Computed values

When Pb15ZnZr16O48 (No. 44) is calculated with HSE06, the cell volume is 2314 Å³ and the number of formula units Z is 2. When Li2V3O5 (P41) is calculated with r²SCAN+U, the cell volume (Z = 4) is 364.4 Å³. When MoAuAsS (P3m1) is calculated with r²SCAN+rVV10, the cell volume is 73.20 Å³, the number of formula units Z is 1 and the volume per atom is 18.30 Å³. We ran r²SCAN on CeCuOS (No. 129) and found that its cell volume is 130.7 Å³ and its number of atoms in the cell is 8. We ran r²SCAN on In4Al3As4Bi3 (No. 160) and found that its cell volume (hexagonal axes, 42 atoms) is 1257 Å³. When anti-CdI2-type W2C is calculated with optB88-vdW, the cell volume (Z = 1) is 38.02 Å³. When TiNH (No. 216) is calculated with TM, the cell volume is 101.6 Å³ and the number of formula units Z is 4. When LiNb2OTe4Cl10 (P1) is calculated with r²SCAN+rVV10, the cell volume is 476.1 Å³, the number of formula units Z is 1 and the volume per atom is 26.45 Å³.